{"formula": "CrTiSnO6", "sg": "P42nm", "xc": "HSE06", "theoretical min. direct gap [eV]": 1.89, "theoretical band-gap energy (incl. SOC) [eV]": 1.89}
{"formula": "monoclinic RaVF6 (radium vanadium fluoride)", "sg": "C2/m, no. 12", "xc": "HSE06", "theoretical min. direct gap [eV]": 3.33, "theoretical band-gap energy (incl. SOC) [eV]": 3.24}
{"formula": "monoclinic AuP2O6", "sg": "C2/c, no. 15", "xc": "r²SCAN", "theoretical min. direct gap [eV]": 1.35, "theoretical band-gap energy (incl. SOC) [eV]": 1.17}
{"formula": "orthorhombic Bi3TaO7 (bismuth tantalum oxide)", "sg": "C2221, no. 20", "xc": "HSE06", "theoretical min. direct gap [eV]": 3.53, "theoretical band-gap energy (incl. SOC) [eV]": 3.00, "theoretical smallest direct gap including spin–orbit coupling (SOC) [eV]": 3.08}
{"formula": "Ti2Se9", "sg": "P-1", "xc": "HSE06", "theoretical min. direct gap [eV]": 1.45, "theoretical band-gap energy (incl. SOC) [eV]": 1.39}
{"formula": "orthorhombic ZnSb", "xc": "HSEsol", "theoretical min. direct gap [eV]": 1.01}
{"formula": "monoclinic Pr2Te4O11", "sg": "C2/c, no. 15", "xc": "optB86b-vdW", "remark": "4f levels left out", "theoretical min. direct gap [eV]": 3.37}
{"formula": "orthorhombic Sr2MgAsP", "sg": "Cmc21, no. 36", "xc": "r2SCAN+rVV10", "theoretical min. direct gap [eV]": 1.91}